First-principles data

When Sr2UVS6 (P-1) is calculated with r2SCAN, the formation energy is -1.82 eV/atom. When NbZn2Ga (P4/mmm) is calculated with PET-OMat-S (machine-learned potential), the formation energy is -0.25 eV/atom. We ran revPBE+D3 on scheelite-type europium(II) tungstate (remark: D3 may have made this false) and found that its formation energy is -2.58 eV/atom. We ran r²SCAN+rVV10 on monoclinic Br6LiSc2 (C2/c) and found that its formation energy is -1.83 eV/atom.